At the HISS level, WGeSi in No. 107 shows a unit cell volume (Z = 2) of 83.64 Å³. According to vdW-DF2, MnNi$_{15}$ in No. 221 has a unit cell volume of 191.7 Å³, a number of formula units Z of 1 and a volume per atom of 11.98 Å³. At the r²SCAN+D3(BJ)-ATM+SOC level, Sn3PtS8 in P-3m1 shows a cell volume V of 265.3 Å³ and a number of atoms in the cell of 12. At the HISS level, WAlO$_{4}$ in No. 12 shows a unit-cell volume of 233.3 Å³ and a number of formula units Z of 4. According to MACE-MPA-0+D3(BJ) (machine-learned potential), Sc$_{2}$O$_{2}$IBr in No. 12 has a unit cell volume of 501.0 Å³, a number of formula units Z of 4 and a volume per atom of 20.87 Å³. According to r²SCAN+rVV10, NaLi2Sb in Fm-3m has a volume of the conventional unit cell of 310.7 Å³, a number of formula units Z of 4 and a volume per atom of 19.42 Å³. According to DFT (r2SCAN), LiLa$_{3}$SnTe$_{3}$ in No. 11 has a unit-cell volume of 543.8 Å³, a number of formula units Z of 2 and a volume per atom of 33.99 Å³. At the DFT (PBEsol) level, Pt4CoCu3O8 in R-3m shows a conventional cell volume (hexagonal axes) of 512.7 Å³ and a number of atoms in the cell of 48. According to r²SCAN+rVV10, BaGeN$_{2}$ in No. 64 has a volume of the conventional unit cell (32 atoms) of 523.8 Å³ and a volume per atom of 16.37 Å³. According to DFT (LDA), zinc oxide (ZnO) in No. 216 has a unit cell volume (8 atoms) of 91.38 Å³. According to AM05, WAu2Ag in P4/mmm has a unit-cell volume (Z = 1) of 65.19 Å³. According to DFT (LDA), ordered Cd$_{0.375}$Zn$_{0.625}$S in No. 6 has a cell volume (16 atoms) of 328.9 Å³.